Calculated properties

We ran SevenNet-l3i5 (machine-learned potential) on Hf2Zr3MoN6 in P-62m and found that its lowest zone-center optical phonon frequency (negative if imaginary) is 64.39 cm-1.
We ran r²SCAN+D4 on CsAcTeSe in R3m (uniaxial strain ε = +1% along [11-20]) and found that its lowest zone-center optical phonon frequency (negative if imaginary) is 47.03 cm-1, its mean electronic dielectric constant ε∞ is 4.797 and its long-wavelength refractive index n∞ averaged over polarisation directions is 2.190.
We ran DFT-HSE06 on ZnTe in P6422 (+6.75% shear strain between [0001] and [1-100]) and found that its lowest zone-center optical phonon frequency (negative if imaginary) is 49.55 cm-1.
When SrCaYAgSe4 in P2/m (ε_biax = -1.6% in the (001) plane) is calculated with DFT-r2SCAN, the lowest zone-center optical phonon frequency (negative if imaginary) is 19.39 cm-1, the mean electronic dielectric constant ε∞ is 6.167 and the long-wavelength refractive index n∞ averaged over polarisation directions is 2.483.
We ran DFT (LDA) on hexagonal tantalum diboride and found that its lowest zone-center optical phonon frequency (negative if imaginary) is 419.6 cm-1.
When Pb3CdSe4 in C2/m (ε_biax = -1.5% in the (010) plane) is calculated with DFT-PBEsol, the lowest zone-center optical phonon frequency (negative if imaginary) is 47.95 cm-1.
When Ge2H6O2Se in Cmcm is calculated with r²SCAN+D3(BJ)-ATM, the lowest zone-center optical phonon frequency (negative if imaginary) is -37.99 cm-1, the mean electronic dielectric constant ε∞ is 3.312 and the long-wavelength refractive index n∞ averaged over polarisation directions is 1.820.
We ran SevenNet-0 (machine-learned potential) on AgCuAl in P-3m1 and found that its lowest zone-center optical phonon frequency (negative if imaginary) is 48.44 cm-1.
We ran DFT-PBEsol on Cd3HgSe4 in I-42m and found that its lowest zone-center optical phonon frequency (negative if imaginary) is 31.76 cm-1.
We ran DFT-PBEsol on Ni3CuN in Pm-3m and found that its lowest zone-center optical phonon frequency (negative if imaginary) is 165.0 cm-1.
When Cu2CdSiSe2Te2 in Fmm2 is calculated with DFT-PBEsol, the lowest zone-center optical phonon frequency (negative if imaginary) is 39.14 cm-1.
We ran PET-OMat-S (machine-learned potential) on Ti2Sn in P63/mmc (+1.5% biaxial strain in the (0001) plane) and found that its lowest zone-center optical phonon frequency (negative if imaginary) is 57.46 cm-1.
We ran DFT-PBEsol on chalcostibite copper antimony disulfide in Pnma (uniaxial strain ε = -1.6% along [010]) and found that its lowest zone-center optical phonon frequency (negative if imaginary) is 31.65 cm-1.
We ran AM05 on L10 FePt in P4/mmm and found that its lowest zone-center optical phonon frequency (negative if imaginary) is 170.4 cm-1.
When HfCuIn in P6_3mc is calculated with DFT-HSE06, the lowest zone-center optical phonon frequency (negative if imaginary) is 100.3 cm-1.
We ran DFT-r2SCAN on CuAgZnSiSTe3 in P1 (ε_biax = -1.6% in the (001) plane) and found that its lowest zone-center optical phonon frequency (negative if imaginary) is 43.26 cm-1.